First-principles data

According to GGA-PBEsol, tetragonal TiNbC₂ (P4/mmm, no. 123) has a unit cell volume (Z = 1) of 41.99 Å³.
According to r²SCAN, monoclinic In₃O₄ (C2/c, no. 15) has a unit cell volume of 1900 Å³ and a number of formula units Z of 20.
According to GGA-PBE, tetragonal Ca₂ScTaO₆ (I4/m, no. 87) has a unit cell volume (20 atoms) of 252.3 Å³.
At the r²SCAN+rVV10 level, K6ZnP5 (Pmmn) shows a unit cell volume (24 atoms) of 689.8 Å³ and a volume per atom of 28.74 Å³.
At the PET-OMat-S (machine-learned potential) level, scheelite-type calcium molybdenum oxide (I4₁/a, no. 88) shows a unit cell volume of 322.6 Å³, a number of atoms in the cell of 24 and a volume per atom of 13.44 Å³.
At the GGA-PBE level, delafossite AgCrO2 (R-3m) (remark: not the ground state) shows a unit cell volume (hexagonal axes, Z = 3) of 147.7 Å³ and a volume per atom of 12.31 Å³.
At the r²SCAN+rVV10 level, HgAl2Te3Se (P1) shows a unit cell volume (Z = 1) of 213.8 Å³.
At the HSE level, monoclinic BaLu₂F₈ (C2/m, no. 12) shows a unit cell volume (Z = 2) of 302.1 Å³.
At the r²SCAN level, La2N2S (C2/c) shows a unit cell volume of 383.0 Å³ and a number of atoms in the cell of 20.
At the SevenNet-0+D3(BJ) (machine-learned potential) level, tetragonal HfSnO₄ (I-4m2, no. 119) shows a unit cell volume of 169.1 Å³ and a number of formula units Z of 2.
At the r²SCAN+rVV10 level, orthorhombic CrPt₂ (Immm, no. 71) (remark: not the ground state; doubtful) shows a unit cell volume of 82.84 Å³ and a number of formula units Z of 2.
At the r²SCAN0 level, rhombohedral YFe₃ (R-3m, no. 166) shows a unit cell volume (hexagonal axes) of 615.6 Å³ and a number of atoms in the cell of 36.
According to r²SCAN, monoclinic NiFeP₂S₂ (P2₁/c, no. 14) has a unit cell volume of 160.1 Å³ and a number of atoms in the cell of 12.
According to r²SCAN+rVV10, tetragonal Cu₃In₂Sb₄ (P-42m, no. 111) has a unit cell volume (Z = 1) of 236.2 Å³ and a volume per atom of 26.24 Å³.
According to HSE, orthorhombic tin(IV) oxide (Pnma, no. 62) has a unit cell volume (Z = 8) of 326.6 Å³ and a volume per atom of 13.61 Å³.
According to MS0, cubic lanthanum monobismuthide (Pm-3m, no. 221) has a unit cell volume of 64.55 Å³ and a number of formula units Z of 1.
At the r²SCAN+rVV10 level, Tl2CdSnSe4 (I-42m) shows a unit cell volume (Z = 2) of 445.6 Å³.
At the MACE-MPA-0 (machine-learned potential) level, tetragonal Nb₃HfCN₃ (P4mm, no. 99) shows a unit cell volume (8 atoms) of 90.42 Å³.
At the r²SCAN+U level, monoclinic LiMn₂F₆ (C2, no. 5) shows a unit cell volume of 216.2 Å³ and a number of formula units Z of 2.
According to PET-OMat-S (machine-learned potential), orthorhombic TiTa (Cmmm, no. 65) has a unit cell volume (Z = 2) of 70.72 Å³ and a volume per atom of 17.68 Å³.
According to GGA-PBEsol, Hf4InC2Sb (P-6m2) has a unit cell volume (Z = 1) of 136.5 Å³.
At the GGA-PBE level, hexagonal CaInAs (P-62m, no. 189) shows a unit cell volume (Z = 3) of 234.8 Å³.
According to r²SCAN, cubic Rh₂CuAl (Fm-3m, no. 225) has a unit cell volume of 207.4 Å³ and a number of atoms in the cell of 16.
According to r²SCAN+D3(BJ)+SOC, rhombohedral Cd₂Zn₂SSe₃ (R3m, no. 160) has a unit cell volume (hexagonal axes) of 586.0 Å³ and a number of formula units Z of 3.